Calculated properties

compound  space group  theory  magnetic moment [μ_B/atom]
monoclinic Ru$_{3}$YbBa$_{4}$O$_{12}$  Cm  r2SCAN  0.00
triclinic NbCuF$_{8}$  P$\bar{1}$  r2SCAN+rVV10  0.00
trigonal CrMgTeO$_{6}$  P$\bar{3}$1c  r2SCAN  0.22
Li2Y14IrO14I19  P-1  r2SCAN  0.00